Computed values

We ran r²SCAN+rVV10 on P4/mmm CoPt(100) on a Fm-3m NiSi2(110) substrate and found that its interfacial work of separation is 4.08 J m⁻², its shortest interatomic distance across the interface is 2.49 angstrom and its work function of CoPt minus that of NiSi2 is 0.03 eV. When LaIr6Sn4 in P-6m2 is calculated with r2SCAN, the L* is 77, the colour parameter a* is 1, the CIELAB b* is 2 and the metric chroma C*_ab is 3. We ran PBEsol on a thin film exposing the (11-20) face of KNaGe2As2 (~8 Å thick, outermost Na replaced by Ag) and found that its mean nearest-neighbor separation is 2.628 angstrom, its separation of the outermost nuclei along the surface normal is 6.398 angstrom and its distance from a substituted site to the nearest host atom in the film is 2.451 angstrom. We ran r²SCAN+rVV10 on C13H9NOS in P21 and found that its 2p orbital population per C atom (occupied states) is 2.7, its band center ε_2p − E_VBM of occupied C states is -4.98 eV, its 1s orbital population per H atom (occupied states) is 0.7, its band center ε_1s − E_VBM of occupied H states is -5.59 eV, its 2p orbital population per O atom (occupied states) is 4.6 and its band center ε_2p − E_VBM of occupied O states is -3.01 eV. When BaBi2Al2O7 in R32 is calculated with AM05 (remark: doubtful), the harmonic average of the effective mass of holes over crystal directions is 4.359 mₑ. We ran r²SCAN+rVV10 and PBEsol+U on Mn3Sb4(N2H4)2(OH)2S8 in P-1 and found that its clamped-ion dielectric permittivity ε(∞) is 6.62, its ε_ionic is 7.64, its real part of the refractive index is 2.57, its Δn is 0.431, its optical reflectivity at photon energies below E_g is 0.194 and its electronic dipole polarizability is 71.3 Å³ per formula unit. We ran r²SCAN+rVV10 on Ba2ZnSe3 in Pnma (at 600 K) and found that its κ_L ∥ a (within one 100 nm grain) is 0.59 W m⁻¹ K⁻¹, its lattice thermal conductivity κ_L of an individual 100 nm crystallite along the b axis is 1.0 W m⁻¹ K⁻¹ and its κ_L ∥ c (within one 100 nm grain) is 0.61 W m⁻¹ K⁻¹. We ran r2SCAN on Sc8C3OSe4 in R-3m and found that its electric field gradient (EFG) V_zz at carbon nuclei is -0.17 ×10²¹ V/m², its electric field gradient asymmetry η at the carbon nucleus is 0.41, its electric field gradient (EFG) V_zz at oxygen nuclei is -0.76 ×10²¹ V/m², its electric field gradient asymmetry η at the oxygen nucleus is 0.00, its magnitude of the O quadrupole coupling constant is 0.472 MHz and its highest pure quadrupole resonance frequency of oxygen is 0.142 MHz. We ran MACE-MPA-0+D3(BJ) (machine-learned potential) on NbCl3Br in C2/m and found that its formation energy is -1.40 eV per atom. We ran r2SCAN on crystalline W3ScN4 on amorphous HfO2 with 7 O/nm² between them (remark: a learned potential made the glass) and found that its separated-electrode WF is 5.097 eV. We ran r²SCAN+rVV10 on C38H32As2 in C2 and found that its Pugh's ductility index (B/G) is 3.85, its compressional wave velocity is 3.10 km/s, its transverse wave speed c_T is 1.36 km/s, its Debye velocity is 1.54 km/s, its Θ_D is 210 K and its minimal lattice thermal conductivity (k_min) is 0.69 W m⁻¹ K⁻¹. We ran PBEsol on TiTaNiAu in P4mm and found that its C13 is 152.4 GPa, its C33 is 268.3 GPa, its C44 is 109.4 GPa, its orientationally averaged unscreened plasma frequency is 4.308 eV, its ħω_p,ab is 4.678 eV and its free-carrier plasma energy in the c direction is 3.452 eV. We ran PBEsol on CsRbPtH4 in I-4m2 (+2% axial strain in the [100] direction) and found that its V/N is 22.0 Å³ per atom. We ran HSE06 on CsK2WF6 in P21/c and found that its calculated electronic band gap is 2.66 eV. When double perovskite Ba2YbOsO6 is calculated with HSE06, the calculated minimum direct band gap is 2.15 eV. When Cd3HgSe4 in Amm2 is calculated with PBEsol, the bulk modulus K is 52 GPa. When Na2Tb2ZrSe6 in C2/m is calculated with HSE06 (remark: 4f levels left out), the calculated electronic band gap is 2.05 eV. When LiCu2SbS4 in I-42m is calculated with HSE06, the lowest optical-branch frequency at the BZ center (negative for an imaginary mode) is 77.23 cm^-1. When EuC2O2N2 in R3c is calculated with r2SCAN, the 5d orbital population per Eu atom (occupied states) is 0.8, the band center ε_5d − E_VBM of occupied Eu states is -6.53 eV, the 4f orbital population per Eu atom (occupied states) is 6.9, the band center ε_4f − E_VBM of occupied Eu states is -0.12 eV, the 2p orbital population per C atom (occupied states) is 1.3 and the band center ε_2p − E_VBM of occupied C states is -8.78 eV. When AlB2-type MnB2 in P6/mmm is calculated with r²SCAN+DMFT at 600 K with a fixed double counting, paramagnetic, the calculated paramagnetic-phase band gap from dynamical mean-field theory is 0.0 eV, the max. local √⟨m_z²⟩ (DMFT) is 2.38 μ_B and the largest long-lived local moment along one axis in paramagnetic DMFT is 1.64 μ_B. Measurements on it find a band gap of 0 eV (a metal, no gap). When Sr2NpO4 in Pbam is calculated with r2SCAN, the m*_h,∥c is 4.5 mₑ and the a-axis hole effective mass is 22 mₑ. We ran Meep, on r²SCAN on CsAu3Pb4 in P4/mmm and found that its 365 nm extinction ratio as a wire-grid polarizer is 25.7 dB and its 365 nm transmittance as a wire-grid polarizer is 66 %. We ran vdW-DF3-opt2 on orthorhombic TiPd martensite and found that its spin moment per Ti atom is 0.00 μ_B. We ran r2SCAN on DyTaO4 in C2/c and found that its Dy a-axis RMS displacement at 298 K is 0.062 angstrom, its rms displacement of Dy along the b axis at 298 K is 0.062 angstrom, its rms vibrational amplitude of dysprosium in the c direction at 298 K is 0.064 angstrom, its Ta a-axis RMS displacement at 298 K is 0.056 angstrom, its rms displacement of Ta along the b axis at 298 K is 0.061 angstrom and its rms vibrational amplitude of tantalum in the c direction at 298 K is 0.053 angstrom.